Simulation summary

r2SCAN gives Sc3PSe2 in Immm an E_above_hull of 10 meV/atom, an E_coh per atom of 5.27 eV/atom, a D(EF) of 0.43 per eV per atom, a bare Sommerfeld coefficient of 6.12 mJ/(mol K²) and a calculated density of 4.51 g/cm³.
PET-OMAD-S (machine-learned potential) predicts that ordered Sn0.2Si0.8C in No. 44 has a lowest zone-center optical phonon frequency (negative if imaginary) of 144.1 1/cm, an isotropically averaged linear thermal expansion coefficient (TEC) at 300 K of 2.705 ×10⁻⁶ K⁻¹, a heat-capacity-weighted average of the mode Grüneisen parameters at 300 K of 0.718, a Cp at 300 K of 29.82 J/(mol K) and an entropy at 298.15 K of 22.70 J/(mol K).
PBEsol+DMFT gives HfMoS2Te2 in No. 156 a coefficient of the T-linear term in the electronic heat capacity of 6.468 mJ/(mol K²).
PBEsol+DMFT gives RuCo8 in I4/mmm a coefficient of the T-linear term in the electronic heat capacity of 96.21 mJ/(mol K²).